Simulation summary

## Ca3Sb in I4/mmm
r2SCAN results
net moment per formula unit: 0.00 μB

## Cd1 Hg1 Mn2 in #225
revTPSS results
net magnetic moment per formula unit: 0.00 μB

## Co2TiSi in Fm-3m
rev-vdW-DF2 results
total spin moment: 1.99 μB per formula unit

## Bi3 Sn3 Sr2 in #166
r2SCAN results
total magnetic moment per formula unit: 0.00 μB

## Mn2 Pd1 Pt1 Te8 in #12
PBEsol results
remark: another spin order may be lower
net moment per formula unit: 4.83 μB

## Bi2 O6 Zn1 Zr1 in #4
r2SCAN+rVV10 results
net magnetic moment: 0.00 μB per formula unit

## Hf4 Sb3 Te5 in #25
r2SCAN results
magnetic moment: 0.00 μB/formula unit

## Pb1 Pd1 Ra1 in #198
r2SCAN+rVV10 results
total spin moment per formula unit: 0.00 μB